KTa2Te4 (C2/m) by r²SCAN+rVV10 → unit cell volume 413.7 Å³, number of formula units Z 2
La6C2SnSb (Fm-3m) by HSE03 → volume of the conventional unit cell 1124 Å³, number of formula units Z 4, volume per atom 28.09 Å³
zinc gallium sulfide (Zn2Ga2S5) (P1) by DFT (r2SCAN) → cell volume (27 atoms) 562.4 Å³, volume per atom 20.83 Å³
Sn3S4Se2 (C2/m) by r²SCAN+D3(BJ) → conventional cell volume (Z = 2) 436.9 Å³
intermetallic NbPd7 (Cmmm) by DFT (r2SCAN) → unit cell volume 241.8 Å³, number of formula units Z 2, volume per atom 15.11 Å³
C2Cl4N3P (Cmcm) by PET-MAD-S 1.6+D3(BJ) (machine-learned potential) → volume of the conventional unit cell (Z = 4) 772.7 Å³
chalcopyrite GaAgTe2 by PET-MAD-S 1.6+D3(BJ) (machine-learned potential) → unit-cell volume (16 atoms) 483.1 Å³
intermetallic TaMo (Pmmm) by MACE-MPA-0 (machine-learned potential) → volume of the unit cell 134.5 Å³, number of atoms in the cell 8
silver gold fluoride (Ag2AuF) (R3m) by DFT (r2SCAN) → unit cell volume (hexagonal axes) 185.8 Å³, number of formula units Z 3, volume per atom 15.48 Å³
ordered Al0.25Ga0.75N (P-43m) by PET-OMAD-S (machine-learned potential) → cell volume (8 atoms) 89.23 Å³
tungsten nickel germanide (WNiGe) (P4/nmm) by MACE-MPA-0 (machine-learned potential) → cell volume V 80.34 Å³, number of formula units Z 2
NaBaBO3 (C2/m) by DFT (r2SCAN) → conventional cell volume (24 atoms) 323.5 Å³
lanthanum rhodium aluminum silicide (La2Rh2AlSi) (P4mm) by hybrid DFT (HSE06) → volume of the conventional unit cell 132.2 Å³, number of atoms in the cell 6
plutonium iron phosphide (PuFe4P12) (Im-3) by DFT (r2SCAN) → volume of the unit cell 465.5 Å³, number of atoms in the cell 34, volume per atom 13.69 Å³
intermetallic Pd2Ni2Al (I4/mmm) by DFT-PBEsol → unit cell volume (10 atoms) 126.7 Å³
Mo3TiCN3 (P3m1) by MACE-MPA-0 (machine-learned potential) → unit cell volume 81.00 Å³, number of formula units Z 1